Computed values

HSEsol run on Ag10PtAu [Fmmm] finished: volume of the conventional unit cell (48 atoms) = 797.3 Å³